DFT results

Calculations on trigonal ZnCd<sub>3</sub>As<sub>8</sub> (P-3m1, trigonal) with DFT (LDA) yield a unit cell volume of 242.3 Å³ and a number of formula units Z of 1.
With rev-vdW-DF2, we obtain for monoclinic TeSe<sub>2</sub> (C2, monoclinic) a unit cell volume of 167.6 Å³ and a number of atoms in the cell of 6.
Calculations on tetragonal CoF<sub>2</sub> (P4<sub>2</sub>/mnm, tetragonal) with PBE+U yield a unit cell volume of 72.28 Å³ and a number of formula units Z of 2.
With DFT-PBEsol, we obtain for monoclinic PbBi (P2<sub>1</sub>/m, monoclinic) a unit cell volume of 124.8 Å³ and a number of atoms in the cell of 4.
Calculations on triclinic HfWGeSiO<sub>8</sub> (P-1, triclinic) with DFT (LDA) yield a unit cell volume of 119.8 Å³ and a number of formula units Z of 1.
With DFT-PBEsol, we obtain for cubic InCrF<sub>4</sub> (P-43m, cubic) a unit cell volume of 121.9 Å³ and a number of formula units Z of 1.
With DFT-r2SCAN, we obtain for monoclinic LiSePS (Pm, monoclinic) a unit cell volume (4 atoms) of 78.13 Å³ and a volume per atom of 19.53 Å³.
Calculations on tetragonal HfTa<sub>2</sub>NbC<sub>4</sub> (I4/mmm, tetragonal) with PET-MAD-S 1.6 (machine-learned potential) yield a unit cell volume (16 atoms) of 182.2 Å³ and a volume per atom of 11.39 Å³.
Calculations on W2Ru3Pt (P1) with DFT-HSE06 yield a unit cell volume (6 atoms) of 86.72 Å³.
Calculations on trigonal Ga<sub>2</sub>InN<sub>3</sub> (P-3m1, trigonal) with PET-OMat-S (machine-learned potential) yield a unit cell volume of 130.4 Å³, a number of atoms in the cell of 12 and a volume per atom of 10.87 Å³.
With r²SCAN+U, we obtain for YbMn2O5 (Pbam) a unit cell volume of 343.0 Å³ and a number of formula units Z of 4.
With r²SCAN+rVV10, we obtain for tetragonal Cs<sub>2</sub>NiF<sub>5</sub> (P4/mmm, tetragonal) a unit cell volume of 161.7 Å³, a number of atoms in the cell of 8 and a volume per atom of 20.22 Å³.
Calculations on tetragonal Rh<sub>2</sub>UO<sub>6</sub> (P4<sub>2</sub>/mnm, tetragonal) with DFT-r2SCAN yield a unit cell volume of 212.6 Å³ and a number of atoms in the cell of 18.
With r²SCAN+D4, we obtain for ferruccite (NaBF4) (Cmcm) a unit cell volume of 275.3 Å³ and a number of atoms in the cell of 24.
With r²SCAN+rVV10, we obtain for triclinic C<sub>9</sub>H<sub>13</sub>Cl<sub>3</sub>N<sub>2</sub>O (P-1, triclinic) a unit cell volume of 612.1 Å³ and a number of atoms in the cell of 56.
Calculations on L10 VIr (P4/mmm, tetragonal) with AM05 yield a unit cell volume of 26.81 Å³ and a number of atoms in the cell of 2.
With DFT-PBEsol, we obtain for Ti3Ni3GeSi2 (P-62m) a unit cell volume (Z = 1) of 117.5 Å³.
With DFT-r2SCAN, we obtain for orthorhombic U<sub>2</sub>CuAu<sub>3</sub> (Fmmm, orthorhombic) a unit cell volume (Z = 8) of 957.1 Å³.
With r²SCAN+rVV10, we obtain for anti-Th3P4-type La<sub>4</sub>Sb<sub>3</sub> a unit cell volume of 905.5 Å³ and a number of formula units Z of 4.
Calculations on 1T-SiTe2 (P-3m1) with BEEF-vdW yield a unit cell volume (Z = 1) of 88.13 Å³.
With r²SCAN+rVV10, we obtain for V2MoO8 (P-3m1) a unit cell volume (Z = 1) of 146.5 Å³.
With PET-OMat-S (machine-learned potential), we obtain for tetragonal Ti<sub>7</sub>C<sub>3</sub>N<sub>4</sub> (I4mm, tetragonal) a unit cell volume (Z = 2) of 276.0 Å³.
With DFT-r2SCAN, we obtain for cubic perovskite KPaO<sub>3</sub> a unit cell volume of 82.65 Å³, a number of formula units Z of 1 and a volume per atom of 16.53 Å³.
Calculations on hexagonal Mg<sub>2</sub>RhAl (P6<sub>3</sub>/mmc, hexagonal) with TPSS yield a unit cell volume of 141.0 Å³ and a number of atoms in the cell of 8.